Simulation summary

crystal & symmetry & theory & result \\
\hline
YPtSn2 & Cmcm, no. 63 & r²SCAN & main component Vzz of the EFG tensor at Y 4.67 ×10²¹ V/m²; Y quadrupolar asymmetry parameter ηQ 0.23 \\
VZn6 & Fm-3m, no. 225 & r²SCAN & main component Vzz of the EFG tensor at V 0.00 ×10²¹ V/m²; main component Vzz of the EFG tensor at Zn -8.45 ×10²¹ V/m²; Zn quadrupolar asymmetry parameter ηQ 0.52; abs(CQ) for Zn 24.9 MHz; highest-frequency Zn NQR line 7.14 MHz \\